Crystal, Symmetry, Case, Functional, Remark, Result
L12 FePt3, Pm-3m, -1.6% biaxial strain in the (001) plane, HSE06, not the ground state, lowest optical phonon at the zone centre (negative if imaginary) 109.0 cm⁻¹
chalcopyrite MgSnAs2, No. 122, "Sn-on-Mg antisite defect, at the chemical potential limit most favorable to the defect", r2SCAN+rVV10 with HSE06 band edges, -, formation energy with Fermi level at valence band top (charge +2) -0.90 eV; formation energy with Fermi level at valence band top (charge +1) 0.14 eV; formation energy with Fermi level at valence band top (charge 0) 1.40 eV; formation energy with Fermi level at valence band top (charge -1) 3.27 eV; formation energy with Fermi level at valence band top (charge -2) 4.76 eV
Zr4Zn, No. 87, -, r²SCAN, -, wavelength (dip in reflectance) 390 nm; reflectance (dip in reflectance) 53 %
BaAs3, C2/m, holes, r2SCAN+SOC, "The undoped crystal's own electrons and holes change the coefficient by 10 μV/K or more up to 10²⁰ per cm³ at 300 K, up to 10²⁰ at 600 K and up to 10²⁰ at 900 K, and the second set's often at heavier doping and lower temperature too. Those values, of which some even have their sign reversed, hang on the overlap, and on giving electrons and holes the same relaxation time. r2SCAN can close a real gap", Seebeck coefficient at 300 K (doping 1e+18 per cm³) 5 μV/K; Seebeck coefficient at 300 K (doping 1e+19 per cm³) 8 μV/K; Seebeck coefficient at 300 K (doping 1e+20 per cm³) 28 μV/K; Seebeck coefficient at 300 K (doping 1e+21 per cm³) 10 μV/K
BeGa2GeAs4, No. 121, -, r2SCAN+rVV10, -, shear modulus 53 GPa; Young's modulus 128 GPa
tetragonal CuBSe2(101)/olivine-type Ca2GeO4(010) interface, -, -, r2SCAN+rVV10, -, work of separation 1.08 J/m²; shortest distance across 1.37 Å; interface dipole 1.67 eV
CaRh2Zn3, No. 191, -, r²SCAN, "metallic, and in good metals electrons carry most of the heat", bulk over shear modulus 2.44; longitudinal sound speed 4.83 km/s; transverse sound speed 2.49 km/s; mean sound speed 2.79 km/s; Debye temperature 324 K; minimum lattice thermal conductivity 0.83 W/(m K)
Pm-3n Cr3Si(111) on P63/mmc Mg(0001), -, -, r2SCAN+rVV10, -, work of separation 2.80 J/m²; shortest distance across 2.72 Å; contact potential 0.291 eV